Simulation summary

GW (G0W0 from r2SCAN) run on In2V2O7 (space group Cm) finished: absolute energy difference between the majority- and minority-spin VBMs = 3.25 eV, separation of the spin-resolved conduction band edges Ec↑ and Ec↓ = 0.46 eV, Z(VBM) = 0.65, quasiparticle residue at the bottom of the conduction band = 0.66
GW (G0W0 from r2SCAN) run on CuVF6 (space group P-1) finished: absolute energy difference between the majority- and minority-spin VBMs = 1.48 eV, separation of the spin-resolved conduction band edges Ec↑ and Ec↓ = 1.00 eV, Z(VBM) = 0.60, quasiparticle residue at the bottom of the conduction band = 0.57